Calculated properties

| Compound | Space group | Case | Functional | Remark | Result |
|---|---|---|---|---|---|
| Nb7O17 | C2/c | - | DFT-r2SCAN | the magnetic order is undecided | highest magnetic moment on any atom 0.23 μ_B; spontaneous magnetization 0.04 T; absolute value of the spin polarization at EF 63 % |
| AgCu2PS4 | Pmn21 | - | DFT-r2SCAN | - | specific isochoric heat capacity cv at T = 298 K 0.450 J/g·K |
| BaCuMnSe3 | Cmcm | - | DFT-r2SCAN | - | worst-axis ρ0λ 55.1 ×10⁻¹⁶ Ω m²; charge-current spin polarization Pj 92 % |
| MgCr2O4 | Fd-3m | - | PET-OMat-S (machine-learned potential) | not the ground state | Hill shear modulus 84.02 GPa; E_VRH 215.9 GPa; single-crystal elastic constant C11 252.3 GPa; single-crystal elastic constant C12 124.7 GPa; single-crystal elastic constant C44 101.0 GPa; Poisson's ratio (Voigt–Reuss–Hill average) 0.285 |
| Hf2VB6 | P6/mmm | - | DFT-r2SCAN | - | net spin moment 0.00 μB/atom |
| Sr2ScNbO6 | C2/m | electron carriers | HSE06+SOC | - | Seebeck coefficient at room temperature and a carrier concentration of 1e+18 cm⁻³ -543 μV K⁻¹; Seebeck coefficient at room temperature and a carrier concentration of 1e+19 cm⁻³ -348 μV K⁻¹; Seebeck coefficient at room temperature and a carrier concentration of 1e+20 cm⁻³ -179 μV K⁻¹; Seebeck coefficient at room temperature and a carrier concentration of 1e+21 cm⁻³ -87 μV K⁻¹ |
| KCuTe | P63/mmc | - | r2SCAN and r2SCAN+rVV10 | - | highest longitudinal-optic (LO) polar mode frequency 194 1/cm |
| Hg2ZnTe3 | Cc | Li incorporated on the Zn sublattice (LiZn), in the growth that favours it most | r2SCAN+rVV10 with HSE06 band edges | - | formation energy at the VBM for charge state 0 0.59 eV; formation energy at the VBM for charge state -1 0.61 eV |
| BaLuAgS3 | Cmcm | +1% biaxial strain in the (001) plane, other dimensions held | DFT-PBEsol | - | reciprocal of the direction-averaged inverse hole effective mass 0.520 m_0 |
| W3Mn20C6 | R-3m | - | DFT-r2SCAN | the magnetic order is undecided | net spin moment 0.00 μB/atom |
| RbNaAl2Cl8 | R-3 | - | r2SCAN+rVV10 | - | mean net atomic charge of Rb from Bader analysis 0.89 e; mean net atomic charge of Na from Bader analysis 0.89 e; mean net atomic charge of Al from Bader analysis 2.46 e; mean net atomic charge of Cl from Bader analysis -0.84 e |
| Cu2MgSiO5 | C2/m | - | r2SCAN+U | - | cell volume per atom 11.3 Å3/atom |
| Co3Si | Fm-3m | on the lattice of Ru3Si | PBEsol+DMFT | - | max. long-lived d moment (PM state) 1.847 μ_B; largest unscreened (instantaneous) d-shell local moment 1.973 μ_B |
| In2Ga4Te5Se | Cm | - | r2SCAN0 | - | calculated Eg (direct) 2.348 eV |
| L12 Ni3Sn | Pm-3m | - | PBEsol+DMFT | - | max. long-lived d moment (PM state) 0.092 μ_B; largest unscreened (instantaneous) d-shell local moment 0.985 μ_B; quasi-particle mass in units of the bare band mass 1.603 |
| Ag2Zn3SiAs4 | I41/a | - | r2SCAN+rVV10 | - | ΔHf 0.01 eV/atom |
| Sr3FeMoO7 | I4mm | - | DFT-HSE06 | - | calculated energy band gap 1.34 eV |
| Zr3Ir2PdZn2Al | Amm2 | - | DFT-r2SCAN | metallic, and in good metals electrons carry most of the heat | ratio of bulk to shear moduli (K/G) 3.51; longitudinal acoustic velocity 4.69 km/s; speed of sound (transverse waves) 2.13 km/s; vm 2.40 km/s; Debye temperature 277 K; theoretical minimum κL 0.75 W m⁻¹ K⁻¹ |
| ZrPd9Au2 | P4/mmm | - | DFT-r2SCAN | - | N(EF) 0.72 per eV per atom |
| Sr5CaSe6 | C2/m | electron carriers | HSE06+SOC | - | (S²σ/τ)_max at room temperature 10 ×10¹⁰ W/(m K² s); (S²σ/τ)_max at T = 600 K 27 ×10¹⁰ W/(m K² s); (S²σ/τ)_max at T = 900 K 47 ×10¹⁰ W/(m K² s) |
| K2CdCr2O8·2H2O | P-1 | - | r2SCAN+SOC | - | magnitude of the valence-band spin splitting 0.00 meV; linear-in-k valence-band spin-splitting parameter 0.00 eV Å; SOC-induced conduction-band spin splitting 0.00 meV; conduction-band spin-splitting coefficient α 0.00 eV Å |
| Sr2Au5Ge | I4mm | - | DFT-r2SCAN | - | unscreened intraband plasma energy 3.78 eV; lowest principal unscreened plasma frequency 2.59 eV; energy of the lowest plasmon mode 9.72 eV; LSPR quality factor −ε′/ε″ (λ = 633 nm) 0.44; absorptance averaged over the solar spectrum in the opaque limit 38 %; visible light transmission (VLT) through a 10 nm film 32 % |
| Ga8As7P | F-43m | As self-interstitial (As_{i}) | r2SCAN with HSE06 band edges | - | unpaired-spin count for q = +1 0.00; unpaired-spin count for q = 0 1; unpaired-spin count for q = -1 0.00 |
| glassy Hf-Sr-O (cation ratio Hf:Sr = 70:30) | - | - | r2SCAN+rVV10 | a learned potential made the glass; this method failed its lab check; its conductivities tend to be low | Allen-Feldman thermal conductivity at 100 K 0.382 W m⁻¹ K⁻¹; Allen-Feldman thermal conductivity at 150 K 0.507 W m⁻¹ K⁻¹; Allen-Feldman thermal conductivity at 200 K 0.599 W m⁻¹ K⁻¹; Allen-Feldman thermal conductivity at 250 K 0.664 W m⁻¹ K⁻¹; Allen-Feldman thermal conductivity at 400 K 0.766 W m⁻¹ K⁻¹; Allen-Feldman thermal conductivity at 500 K 0.797 W m⁻¹ K⁻¹ |